Crystal & Symmetry & System & Functional & Result \\
\hline
Sc2FeO3S & P-6m2 & Sb substituting for S, 1 in 4 & DFT (PBEsol) & lattice constant a 3.327 Å; lattice constant c 10.61 Å; mean distance from the doped site to its 6 nearest neighbours 2.817 Å; change in volume per atom 1.709 % \\
2H-aluminum nitride & - & - & PBE+D4 & hole mass (harmonic mean over directions) 0.670 m_e \\
Tl2ZrSnS4 & C2/c & - & r2SCAN meta-GGA & density 6.12 g/cm³; energy above competing phases 8 meV/atom; cohesive energy 4.12 eV/atom \\
zinc metastannate & R32 & relaxed from the R32 structure & rigid-ion Morse (force field) & elastic constant C44 74.50 GPa; Poisson's ratio (Hill average) 0.296; longitudinal speed of sound in a polycrystal 6.139 km/s; transverse speed of sound in a polycrystal 3.306 km/s; elastic Debye temperature 491.9 K \\